MACE-MPA-0+D3(BJ) (machine-learned potential) predicts that rutile HfO$_2$ has a volume of the unit cell of 75.45 Å³ and a number of atoms in the cell of 6. PET-MAD-S 1.6 (machine-learned potential) predicts that TaTiNb$_5$Pd (space group Immm) has a unit-cell volume of 279.1 Å³ and a number of atoms in the cell of 16.